1. ZnIn2Te3Se (P1), Tb on In's site, site 1a at 0.48 0.52 1.0, in the growth that favours it most: r²SCAN+rVV10 with HSE06 band edges ΔH_f (E_F = E_VBM + E_g/2) 1.86 eV
2. orthorhombic Cu2MoO4 (Fddd), Zn(Cu) center, in the growth that favours it most: r²SCAN with HSE06 band edges (remark: further charges may be stable) ΔH_f (E_F = E_VBM + E_g/2) 1.73 eV
3. pyrochlore Sc2Si2O7 (Fd-3m), Ce(Sc) center, in the growth that favours it most: r²SCAN with HSE06 band edges ΔH_f (E_F = E_VBM + E_g/2) 1.43 eV
4. CuHg2AlS4 (I-4), Cu on Hg's site, site 2b at 0 0 0.5, in the growth that favours it most: r²SCAN with HSE06 band edges (remark: further charges may be stable) ΔH_f (E_F = E_VBM + E_g/2) 0.31 eV
5. tetragonal Cd5OS4 (I-4m2), V(O) center, in the growth that favours it most: r²SCAN with HSE06 band edges (remark: further charges may be stable) ΔH_f (E_F = E_VBM + E_g/2) -0.44 eV
6. monoclinic Ag2ZnSiS4 (Pc), Zn(Ag) center, site 2a at 0.23 0.32 0.75, in the growth that favours it most: r²SCAN with HSE06 band edges ΔH_f (E_F = E_VBM + E_g/2) 0.69 eV
7. Sr3TeS2 (Immm), F on Te's site, in the growth that favours it most: r²SCAN+rVV10 with HSE06 band edges ΔH_f (E_F = E_VBM + E_g/2) -0.23 eV
8. trigonal BiSiTe3 (P-31m), I(Te) center, in the growth that favours it most: r²SCAN+rVV10 with HSE06 band edges ΔH_f (E_F = E_VBM + E_g/2) 1.15 eV